Calculated properties

crystal	symmetry	theory	G [GPa]	Young modulus [GPa]
orthorhombic MgTi2ZnAl4	Pmmm	r2SCAN meta-GGA	79.8	190